Compound & Space group & Method & Free-carrier plasma frequency ω$_{p}$ [eV] \\
\hline
monoclinic La$_{2}$IrCu & P2$_{1}$/m & r2SCAN, from the optical spectrum & 3.96 \\
cubic Nb$_{3}$Cr$_{3}$N & Fd-3m & r2SCAN, from the optical spectrum & 1.89 \\
rhombohedral MoB$_{2}$ & - & r2SCAN, from the optical spectrum & 6.28 \\
cubic NdTe & Fm-3m & r2SCAN+rVV10, from the optical spectrum & 5.82 \\